compound & symmetry & functional & remark & result \\
\hline
Ti$_{4}$CrWGa$_{4}$ & P4/m, #83 & GGA-PBEsol & - & unit-cell volume 153.9 Å³; number of formula units Z 1 \\
CrFeO$_{3}$ & R32, #155 & revPBE & - & cell volume (hexagonal axes, Z = 6) 304.7 Å³ \\
AuIn$_{3}$ & I4/mmm, #139 & MACE-MPA-0 (machine-learned potential) & - & cell volume V (8 atoms) 193.7 Å³; volume per atom 24.21 Å³ \\
Rb$_{2}$V$_{2}$Br$_{5}$Cl & Amm2, #38 & PET-OMat-S (machine-learned potential) & not the ground state & cell volume 634.5 Å³; number of formula units Z 2; volume per atom 31.72 Å³ \\
B1-MoN & Fm$\bar{3}$m, #225 & AM05 & - & unit cell volume (Z = 4) 78.44 Å³; volume per atom 9.805 Å³ \\
ordered CdSe$_{0.25}$S$_{0.75}$ & P$\bar{4}$3m, #215 & r²SCAN & - & volume of the conventional unit cell (8 atoms) 209.4 Å³ \\
Li5PS & P4/mmm & MS0 & - & unit cell volume (7 atoms) 95.07 Å³; volume per atom 13.58 Å³ \\
La$_{2}$GdScRuI$_{5}$ & P1, #1 & r²SCAN & - & cell volume 1462 Å³; number of formula units Z 4 \\
AlGa$_{7}$As$_{4}$Sb$_{4}$ & P3m1, #156 & PET-MAD-S 1.6 (machine-learned potential) & - & volume of the conventional unit cell 414.8 Å³; number of formula units Z 1 \\
In$_{2}$Al$_{2}$P$_{3}$Sb & Amm2, #38 & r²SCAN & - & unit cell volume 401.4 Å³; number of formula units Z 2 \\
K$_{2}$NiAlF$_{7}$ & Imma, #74 & PBE+U & - & unit-cell volume (Z = 4) 614.7 Å³ \\
LiInSe$_{2}$ & Pna2$_{1}$, #33 & r2SCAN+rVV10 & - & volume of the unit cell 414.7 Å³; number of formula units Z 4 \\
HfMoSi & Pnma, #62 & GGA-PBE & - & unit cell volume (12 atoms) 199.8 Å³; volume per atom 16.65 Å³ \\
Ba4Pd11Cd2H2 & C2/m & r²SCAN & - & cell volume V (Z = 2) 753.5 Å³ \\
GaScO3 & R3c & SOGGA & - & volume of the conventional unit cell (hexagonal axes) 316.7 Å³; number of atoms in the cell 30 \\
La$_{2}$AlRuO$_{6}$ & P4/mmm, #123 & MACE-MPA-0 (machine-learned potential) & - & unit cell volume 118.9 Å³; number of atoms in the cell 10; volume per atom 11.89 Å³ \\